Crystal  Symmetry  System  Theory  Remark  Result
trigonal calcium arsenide (Ca3As2)  P-3m1  (10-10) facet, top layer a half layer of Ca, then CaAs, from the bulk band edges  r2SCAN+rVV10  -  E_vac − E_CBM 1.83 eV
SnGe3  P-4m2  dilute Pd solute  DFT-r2SCAN  it replaces Ge; with a chemical potential of 0.0 eV for the replaced atom  ΔH_sol (elemental solute reference) 0.30 eV
Hg2Zn3Se5  Cm  neutral Zn-on-Hg antisite, 30-atom cell, from the pure elements  SevenNet-l3i5 (machine-learned potential)  -  defect formation enthalpy ΔHf -0.99 eV
triclinic C20H16N2O2  P-1  -  r2SCAN+rVV10  -  second-order elastic constant C11 28.1 GPa; second-order elastic constant C12 11.6 GPa; second-order elastic constant C13 18.5 GPa; second-order elastic constant C22 22.6 GPa; second-order elastic constant C23 12.4 GPa; second-order elastic constant C33 27.9 GPa
Y2C (0001) grown on Na2Te (111)  -  -  r2SCAN+rVV10  -  shortest distance across the interface 3.27 angstrom; dipole potential step across the interface 2.47 eV
Ti3PtS8  R-3m  +4.5% biaxial strain in the (0001) plane, other dimensions held  rev-vdW-DF2  -  ΔE vs. the undeformed cell 30.88 meV/atom; average in-plane stress (tensile positive) 5.499 GPa
Mg2ZnSeS2  Cmc21  -  DFT-r2SCAN  signs depend on the cell's orientation  piezoelectric tensor component e15 -0.18 C m⁻²; piezoelectric tensor component e24 -0.16 C m⁻²; piezoelectric tensor component e31 -0.19 C m⁻²; piezoelectric tensor component e32 -0.18 C m⁻²; piezoelectric tensor component e33 0.37 C m⁻²
ZrZn2  P63/mmc  -  DFT-r2SCAN  -  DOS at the Fermi level 0.26 per eV per atom
trigonal CrBiTeO6  P-31c  -  DFT-HSE06  -  high-frequency dielectric constant 4.73; refr. index 2.18; birefringence 0.051; normal-incidence reflectance below the band gap 0.137; electronic dipole polarizability 15.3 Å³ per formula unit
Sr4Ir0.25Rh0.75O6  R-3c  random solid solution  DFT-r2SCAN  -  mixing enthalpy ΔH_mix -4.5 meV/atom; regular-solution coefficient of the mixing energy -0.262 eV per shared site; net spin magnetic moment per atom 0.09 Bohr magnetons per atom; crystal density 5.86 g/cc; (V − V_Vegard)/V_Vegard 0.0 %
tetragonal ReMo4Si3  I4/mcm  spin-orbit: if heavy  Eliashberg theory (on r2SCAN's linear response, with PBEsol's spin-orbit correction)  -  superconducting Tc within the isotropic approximation to Eliashberg theory 6.4 K; anisotropic Eliashberg Tc (r2SCAN, with any spin-orbit correction) 6.8 K; electron-phonon coupling strength 0.73; Allen-Dynes logarithmic average frequency ωln (r2SCAN, any SOC correction included) 19.5 meV; Sommerfeld constant from r2SCAN with any spin-orbit coupling correction included 21.75 mJ/(mol K²); London magnetic penetration depth of the defect-free crystal (r2SCAN plus any SOC correction) 83 nm
orthorhombic InSc4Y2N7  Imm2  V_{N}^{×} defect (site 2 of 7), 28-atom cell, μi = μi(pure element)  DFT-r2SCAN  -  defect formation enthalpy ΔHf 2.72 eV
BaGeF6 (10-10) grown on tetragonal ZrO2 (001)  -  -  r2SCAN+rVV10  -  work of separation 0.570 J/m^2; shortest distance across the interface 2.35 angstrom; dipole potential step across the interface -0.567 eV
hexagonal Au3Zr5S  P6_3/mcm  -  DFT-r2SCAN  -  ⟨V_Bader⟩(Zr) 15.0 Å^3; ⟨V_Bader⟩(Au) 27.5 Å^3; ⟨V_Bader⟩(S) 18.4 Å^3
cubic Cd3MgTe4  P-43m  V_{Cd}^{×} defect, Cd-rich conditions  r2SCAN+rVV10  -  formation energy of the unrelaxed defect 3.37 eV
monoclinic vanadium oxytrifluoride (VOF3)  Cm  -  r2SCAN+rVV10  -  heat of formation -2.88 eV atom⁻¹
SnSi5  I-4m2  on the lattice of GeSi5  GW (G₀W₀@HSE06)  -  calculated Eg (direct) 0.798 eV
tetragonal CoMgLa2Sr  P4/mmm  -  DFT-r2SCAN  -  worst-axis resistivity scaling figure of merit ρ0 × λ 31.1 ×10⁻¹⁶ Ω m²
monoclinic YErO2Te  P2_1/m  -  DFT-r2SCAN  4f levels left out  calculated band-gap energy 2.22 eV
tetragonal In2ZnGeN4  I-42m  conduction electrons  HSE06+SOC  -  Seebeck coefficient α for a doping density of 1e+18/cm³ at 600 K -331 μV K⁻¹; Seebeck coefficient α for a doping density of 1e+19/cm³ at 600 K -152 μV K⁻¹; Seebeck coefficient α for a doping density of 1e+20/cm³ at 600 K -47 μV K⁻¹
rhombohedral Sn2Mn3Se2  R-3m  NM calculation  DFT-PBEsol  -  length of lattice vector a 5.323 angstrom; c-axis length 14.00 angstrom; crystal density 8.126 g/cc; mean distance to the closest neighbouring atom 2.428 angstrom
tetragonal Ni4TaP2  P4_2/mnm  -  DFT-r2SCAN  -  lightness (L*) 74; CIELAB a* (+ red, − green) 1; CIELAB b* 4; CIE 1976 a,b chroma 4
V4ZnGaN2  P-6m2  -  DFT-r2SCAN  -  magnetic moment per atom 0.00 Bohr magnetons per atom
Bi3SbTe6  P21/m  -  HSE06+SOC  -  intrinsic carrier conc. (T = 300 K) 3.1e+15 cm⁻³; intrinsic carrier conc. (T = 600 K) 1.2e+18 cm⁻³; intrinsic carrier conc. (T = 900 K) 1.1e+19 cm⁻³
monoclinic RhNa3F7  Cm  -  DFT-r2SCAN  -  mh* (∥ b) 13 mₑ; effective hole mass along a direction 7° from the a axis 14 mₑ; hole eff. mass (7° from ab-plane normal) 49 mₑ
tetragonal PtYLa  P4/nmm  -  DFT-r2SCAN  -  n(Pt 5d) per atom summed over filled states 8.9; DOS-weighted average of E − EF over occupied Pt 5d states -3.54 eV
orthorhombic MnCuAsS4  Imma  at T = 300 K  DFT-r2SCAN  metallic, and in good metals electrons carry most of the heat; the lattice part leaves out scattering by electrons, so may be too high  κL ∥ a (within one 100 nm grain) 2.5 W/mK; b-axis lattice thermal conductivity of a single 100 nm grain 1.9 W/mK; lattice contribution to the thermal conductivity along c within one grain of size 100 nm 2.1 W/mK
tetragonal Au3CaSi (201) surface  P4/nmm  -  DFT-r2SCAN  -  surface energy γ 0.73 J/m^2
Zr2Mo3WO16  P1  +1% biaxial strain in the (001) plane  HSEsol  -  calculated band-gap energy 4.35 eV
orthorhombic La4GaCBi  Cmcm  -  DFT-r2SCAN  -  lanthanum 5d density of states at the Fermi energy per eV per lanthanum atom 0.22; lanthanum 4f density of states at the Fermi energy per eV per lanthanum atom 0.042; gallium 4s density of states at the Fermi energy per eV per gallium atom 0.019; gallium 4p density of states at the Fermi energy per eV per gallium atom 0.59; carbon 2p density of states at the Fermi energy per eV per carbon atom 0.059; bismuth 6s density of states at the Fermi energy per eV per bismuth atom 0.006
tetragonal MoZnMg2N4  I-42m  -  DFT-r2SCAN  -  second-order elastic constant C11 193 GPa; second-order elastic constant C12 112 GPa; second-order elastic constant C13 114 GPa; second-order elastic constant C33 202 GPa; second-order elastic constant C44 83.1 GPa; second-order elastic constant C66 89.3 GPa
monoclinic ZnNaCl3  C2/c  -  r2SCAN+rVV10  -  energy above the convex hull 32 meV/atom; cohesive energy of the solid 3.04 eV atom⁻¹; crystal density 2.59 g/cc